Computed values

Cu2ZnO4 in I41/amd by DFT (r2SCAN) → bulk modulus 96 GPa
BaTiO3(100) [Amm2]/BeSe(110) [F-43m] junction by r²SCAN+rVV10 → shortest distance across 3.31 Å
glassy aluminum lutetium titanium oxide (Lu/(Al+Lu+Ti) = 0.33, Ti/(Al+Lu+Ti) = 0.11) by r²SCAN+rVV10 (remark: a learned potential made the glass) → density 5.58 g/cm³
BiIn2WO8 in Cmmm, orthorhombic by DFT (r2SCAN) → nearest neighbours (W–O) 1.93 Å, nearest neighbours (Bi–O) 2.12 Å, nearest neighbours (In–O) 2.13 Å
SrCa2GeI2 in Fddd by r²SCAN+rVV10 → bulk modulus 26 GPa
Sm2TlTe in R-3m, rhombohedral by r²SCAN+rVV10 → density 8.56 g/cm³, states at Fermi level 0.45 per eV per atom
VNi6Bi in P4/mmm, tetragonal, -2% biaxial strain in the (001) plane by DFT (r2SCAN) → energy relative to the unstrained cell 7.580 meV/atom, mean in-plane stress, positive in tension -5.380 GPa
Au4B in R-3m, rhombohedral by hybrid DFT (HSE06) (remark: doubtful: it includes the strain energy of another functional's geometry) → formation energy 0.33 eV per atom